Q: What does DFT-HSE06 give for CuInGeS4 in I-4?
A: The computed band gap is 2.41 eV.

Q: What does DFT-HSE06 give for Na4ZnCr3O8 in R-3m?
A: The computed band gap is 0.60 eV.

Q: What does r²SCAN+SOC give for Sr6Al7O16F in I-42d?
A: The r2SCAN gap with the coupling is 4.17 eV.

Task: estimate the DFT-r2SCAN result for LaYIr2Al in Imm2.
Answer: mean interband ε2 from 800 to 2500 nm 35

Q: What does DFT-r2SCAN give for a random alloy of YMg0.233Zn0.767 in Pm-3m?
A: The formation energy is -0.31 eV per atom.

Task: estimate the r²SCAN+rVV10 result for potassium sodium thallium chloride (K3NaTl2Cl6) in C2/m.
Answer: electron density of states mass 0.67 m_e, effective density of conduction states at 300 K 1.4e+19 per cm³, distance to the next conduction band 0.99 eV, hole mass 5.2 m_e, hole density of states mass 11 m_e and effective density of valence states at 300 K 9.1e+20 per cm³

Q: What does r²SCAN+rVV10 give for C10H11Cl5N2Re in P21/m?
A: The energy above hull is 181 meV/atom, the cohesive energy is 4.66 eV/atom, the density is 2.40 g/cm³ and the formation energy with spin-orbit coupling is -0.282 eV/atom.

Q: What does r²SCAN+U give for the Zn 2p3/2 core level of zinc vanadium oxide (ZnV2O4) in I41/a?
A: The binding energy from the valence band top is 1023.76 eV.